Computed values

monoclinic Li3BO3 (P2_1/c, no. 14), electrons
functional: r²SCAN + spin-orbit coupling
thermopower S with 1e+18 carriers/cm³ at 900 K: -597 μV K⁻¹
thermopower S with 1e+19 carriers/cm³ at 900 K: -400 μV K⁻¹
thermopower S with 1e+20 carriers/cm³ at 900 K: -210 μV K⁻¹
thermopower S with 1e+21 carriers/cm³ at 900 K: -61 μV K⁻¹

Sr6Te3SeS2 (C2/m), electrons
functional: HSE06 + spin-orbit coupling
thermopower S with 1e+18 carriers/cm³ at 900 K: -626 μV K⁻¹
thermopower S with 1e+19 carriers/cm³ at 900 K: -428 μV K⁻¹
thermopower S with 1e+20 carriers/cm³ at 900 K: -234 μV K⁻¹
thermopower S with 1e+21 carriers/cm³ at 900 K: -77 μV K⁻¹